DFT results

crystal & symmetry & system & theory & remark & substitution energy [eV] \\
\hline
MgIn2Ga2 & P4/mbm & Hg substituting for In, 1 in 12 & MACE-MPA-0 (machine-learned potential) & - & 0.1 \\
AlB2-type YSi$_2$ & - & substitutional Zn on the Si site, substituted fraction x = 1/16 & OFR2 & - & -0.8 \\
W3MoS3Se5 & Pm & Sb substituting for Mo, 1 in 4 & MACE-MPA-0 (machine-learned potential) & doubtful: it includes the strain energy of another functional's geometry & 4.2 \\
CdSiP2 & I-42d & Pt substituting for Cd, 1 in 10 & SCAN+rVV10 & doubtful: it includes the strain energy of another functional's geometry & 0.3 \\
tetragonal Cr3 V1 & P4/mmm & substitutional Nb on the vanadium site, substituted fraction x = 1/8 & HSE & - & 1.0 \\
tetragonal Al5 Nb1 Ti1 W1 & P4/mmm & substitutional Ga on the Al site (next to 6 Al, 2 Nb, 2 Ti and 2 W), substituted fraction x = 1/20 & GGA-PBEsol & - & 0.1 \\
orthorhombic Mg1 O6 Pd3 & Cmmm & substitutional Li on the Mg site, substituted fraction x = 1/4 & r²SCAN & - & 3.1 \\
tetragonal Ge2 Mn1 Sc2 & P4/mbm & substitutional Mo on the Mn site, substituted fraction x = 1/6 & GGA-PBEsol & not the ground state & 0.1 \\
tetragonal Rh9 Sc2 W1 & P4/mmm & substitutional Mo on the W site, substituted fraction x = 1/4 & GGA-PBEsol & - & 0.2 \\
hexagonal O4 P1 Tl3 & P6$_3$ & substitutional Ge on the P site, substituted fraction x = 1/4 & HSE & doubtful: it includes the strain energy of another functional's geometry & 5.4 \\
4H-ZnS & - & substitutional Ca on the Zn site (site 2 of 2), substituted fraction x = 1/16 & AM05 & doubtful: it includes the strain energy of another functional's geometry & -1.4 \\